Calculated properties

* Zr4N [Cmce]: phonons alone in r²SCAN, at 300 K mean free path of electrons at 300 K in r2SCAN, with any correction for spin-orbit coupling 5.8 nm, phonon-limited resistivity at 300 K 52.70 μΩ cm
* ScNb3C4 (scandium niobium carbide) [#65]: phonons alone in r²SCAN, at 300 K mean free path of electrons at 300 K in r2SCAN, with any correction for spin-orbit coupling 4.6 nm, phonon-limited resistivity at 300 K 28.23 μΩ cm
* KPtAg intermetallic [#74]: the Boltzmann equation for a metal (on r²SCAN's electron-phonon coupling, with PBEsol's spin-orbit correction) mean free path of electrons at 300 K in r2SCAN, with any correction for spin-orbit coupling 10.7 nm, phonon-limited resistivity at 300 K in r2SCAN, with any correction for spin-orbit coupling 45.66 μΩ cm, resistivity at 300 K of a square wire 8 nm wide in r2SCAN, with any correction for spin-orbit coupling 48.9 μΩ cm, Drude lifetime of the electrons at 300 K in r2SCAN, with any correction for spin-orbit coupling 18.0 fs, ratio of the highest to the lowest resistivity by direction 2.67, phonon-limited resistivity at 300 K along the best direction 30.35 μΩ cm